* Y4Rh5In (space group P4/mmm): r2SCAN Fermi-level density of states 0.42 per eV per atom
* Y8GeSi3Te4 (space group R-3m): r2SCAN+rVV10 absorption cross section per unit volume of a small sphere in water from 400 to 700 nm 15 μm²/μm³, absorption cross section per unit volume of a small sphere in water from 700 to 1350 nm 5.6 μm²/μm³
* non-crystalline silicon calcium boron oxide (Si0.64Ca0.23B0.13O1.705): r2SCAN+rVV10 (remark: a learned potential made the glass) average bond length 1.848 Å, energy of formation from the elements -3.010 eV atom⁻¹
* La2ZnPtO6 (space group C2/m), Al substituting for Zn, 1 in 4: PET-OMat-S (machine-learned potential) ΔE_sub -3.3 eV
* MnAl(001)/Ni3Sn4(100) interface, coincidence cell 3: r2SCAN+rVV10 minimum distance across the interface d_min 2.39 Å, contact potential difference Φ(MnAl) − Φ(Ni3Sn4) -0.649 eV
* Rb2Rh(NO3)5·H2O (space group P-1): r2SCAN elastic modulus c11 27.4 GPa, elastic modulus c12 10.3 GPa, elastic modulus c13 10.3 GPa, elastic modulus c22 23.9 GPa, elastic modulus c23 13.5 GPa, elastic modulus c33 21.1 GPa
* non-crystalline zinc germanium gallium tungsten oxide (Zn0.48Ge0.3Ga0.12W0.1O1.56): r2SCAN+rVV10 (remark: a learned potential made the glass; this method failed its lab check; its conductivities tend to be low) kAF (T = 100 K) 0.402 W/mK, kAF (T = 150 K) 0.511 W/mK, kAF (T = 200 K) 0.580 W/mK, kAF (T = 250 K) 0.625 W/mK, kAF (T = 400 K) 0.699 W/mK, kAF (T = 500 K) 0.723 W/mK
* Ba2AgZn2 (space group C2/m): r2SCAN bulk elastic modulus 26 GPa